1. monoclinic Sc₂Pd₂Ge [C2/c, no. 15]: r2SCAN energy above the convex hull 40 meV per atom, cohesive energy 4.93 eV per atom, density of states at the Fermi energy 0.42 per eV per atom, bare electronic specific heat coefficient γ 4.95 mJ/(mol K²), ρ 7.07 g cm⁻³
2. tetragonal Sc₂MnAg [P4/mmm, no. 123]: PBEsol+DMFT electronic specific heat coefficient Cel/T 19.696 mJ/(mol K²)
3. Tl4HgBr6 [P4/mnc]: r2SCAN+rVV10 entropy of lattice vibrations at 50 K 180 J/(mol K), entropy of lattice vibrations at 100 K 339 J/(mol K), entropy of lattice vibrations at 200 K 519 J/(mol K), entropy of lattice vibrations at 298 K 627 J/(mol K), entropy of lattice vibrations at 600 K 817 J/(mol K), entropy of lattice vibrations at 1000 K 957 J/(mol K)
4. orthorhombic BaFe₃Sn₆ [Cmcm, no. 63]: r2SCAN energy above the convex hull 145 meV per atom, cohesive energy 3.62 eV per atom, density of states at the Fermi energy 0.43 per eV per atom, bare electronic specific heat coefficient γ 10.0 mJ/(mol K²), ρ 7.20 g cm⁻³, ΔEf with SOC -0.063 eV per atom
5. L12 Pt₃Ni [Pm3̄m, no. 221]: PBEsol+DMFT electronic specific heat coefficient Cel/T 25.932 mJ/(mol K²)
6. hexagonal HfNbCAl [P6₃mc, no. 186]: PBEsol+DMFT electronic specific heat coefficient Cel/T 2.596 mJ/(mol K²)
7. Gd2TiO5 [P21/c]: r2SCAN constant-volume heat capacity (Cv, 50 K) 28.8 J/(mol K), constant-volume heat capacity (Cv, 100 K) 72.8 J/(mol K), constant-volume heat capacity (Cv, 200 K) 128.8 J/(mol K), constant-volume heat capacity (Cv, 298 K) 156.8 J/(mol K), constant-volume heat capacity (Cv, 600 K) 185.6 J/(mol K), constant-volume heat capacity (Cv, 1000 K) 194.4 J/(mol K)
8. triclinic Pd₆Pt₂Ge [P1̄, no. 2]: r2SCAN energy above the convex hull 69 meV per atom, cohesive energy 4.58 eV per atom, density of states at the Fermi energy 1.14 per eV per atom, bare electronic specific heat coefficient γ 24.12 mJ/(mol K²), ρ 13.6 g cm⁻³, ΔEf with SOC -0.147 eV per atom
9. monoclinic BiSn₄PTe₄ [Cm, no. 8], temperature: 300: PET-OMat, anharmonic (SCPH), at 300 K, on a structure that the potential relaxed and DFT didn't volume at 300 K from SCPH with a machine-learned potential 31.80 Å^3/atom, vibrational entropy at 300 K from SCPH with a machine-learning potential 503 J/(mol K)
10. hexagonal Sc₄MgC₂S [P6̄m2, no. 187]: r2SCAN energy above the convex hull 23 meV per atom, cohesive energy 5.48 eV per atom, density of states at the Fermi energy 0.31 per eV per atom, bare electronic specific heat coefficient γ 5.84 mJ/(mol K²), ρ 3.08 g cm⁻³
11. tetragonal PuRh₂Au [P4/mmm, no. 123]: r2SCAN energy above the convex hull 0.0 meV per atom, cohesive energy 4.92 eV per atom, density of states at the Fermi energy 0.83 per eV per atom, bare electronic specific heat coefficient γ 7.88 mJ/(mol K²), ρ 15.51 g cm⁻³, ΔEf with SOC -0.582 eV per atom
12. monoclinic Ni₃Ge₄ [C2/m, no. 12]: r2SCAN energy above the convex hull 37 meV per atom, cohesive energy 4.40 eV per atom, density of states at the Fermi energy 0.41 per eV per atom, bare electronic specific heat coefficient γ 6.79 mJ/(mol K²), ρ 7.88 g cm⁻³
13. LuScB2O6 [R-3]: r2SCAN isotropically averaged linear thermal expansion coefficient (TEC) at 300 K 3.671 ppm/°C, mean Gruneisen parameter ⟨γ⟩ (300 K) 0.720, isobaric heat capacity at 300 K 159.7 J/(mol K), entropy S at T = 298.15 K 153.7 J/(mol K)
14. tetragonal Ti₂MoWCo₆Pt₆ [I4̄2m, no. 121]: PBEsol+DMFT electronic specific heat coefficient Cel/T 112.58 mJ/(mol K²)
15. monoclinic Hf₂CuBi [P2₁/m, no. 11]: r2SCAN energy above the convex hull 74 meV per atom, cohesive energy 4.87 eV per atom, density of states at the Fermi energy 0.60 per eV per atom, bare electronic specific heat coefficient γ 5.64 mJ/(mol K²), ρ 12.64 g cm⁻³, ΔEf with SOC -0.126 eV per atom
16. tetragonal LaZr₂Ga₂ [I4/mmm, no. 139]: r2SCAN energy above the convex hull 114 meV per atom, cohesive energy 4.69 eV per atom, density of states at the Fermi energy 0.74 per eV per atom, bare electronic specific heat coefficient γ 8.80 mJ/(mol K²), ρ 6.38 g cm⁻³
17. orthorhombic Ti₂Au₂Ga [Cmmm, no. 65]: r2SCAN energy above the convex hull 92 meV per atom, cohesive energy 4.22 eV per atom, density of states at the Fermi energy 0.54 per eV per atom, bare electronic specific heat coefficient γ 6.40 mJ/(mol K²), ρ 11.06 g cm⁻³, ΔEf with SOC -0.426 eV per atom
18. cubic LuCu₆Se₈ [Fm3̄m, no. 225]: PBEsol+DMFT electronic specific heat coefficient Cel/T 8.62 mJ/(mol K²)
19. BaPtAl4 [Pmma]: r2SCAN energy above the convex hull 54 meV per atom, cohesive energy 4.30 eV per atom, density of states at the Fermi energy 0.22 per eV per atom, bare electronic specific heat coefficient γ 3.18 mJ/(mol K²), ρ 5.56 g cm⁻³, ΔEf with SOC -0.616 eV per atom
20. orthorhombic Nb₂CoAl₃ [Cmmm, no. 65]: PBEsol+DMFT electronic specific heat coefficient Cel/T 18.654 mJ/(mol K²)
21. cubic ScRhPdSb [F4̄3m, no. 216]: r2SCAN energy above the convex hull 114 meV per atom, cohesive energy 4.85 eV per atom, density of states at the Fermi energy 0.51 per eV per atom, bare electronic specific heat coefficient γ 4.80 mJ/(mol K²), ρ 9.14 g cm⁻³, ΔEf with SOC -0.813 eV per atom
22. orthorhombic V₆ZnAl₅ [Immm, no. 71]: r2SCAN cohesive energy 4.26 eV per atom, density of states at the Fermi energy 0.26 per eV per atom, bare electronic specific heat coefficient γ 7.4 mJ/(mol K²), ρ 4.81 g cm⁻³
23. tetragonal NiCo₆Ag [P4/mmm, no. 123]: PBEsol+DMFT electronic specific heat coefficient Cel/T 262.72 mJ/(mol K²)
24. hexagonal Ti₂Fe₃Ge [P6₃/mmc, no. 194]: r2SCAN energy above the convex hull 0.0 meV per atom, cohesive energy 4.92 eV per atom, density of states at the Fermi energy 0.38 per eV per atom, bare electronic specific heat coefficient γ 5.34 mJ/(mol K²), ρ 6.93 g cm⁻³